## trigonal YCuTe$_{2}$ (yttrium copper telluride) (space group P$\bar{3}$m1, trigonal)
r2SCAN+rVV10 results
total magnetization: 0.00 μB per formula unit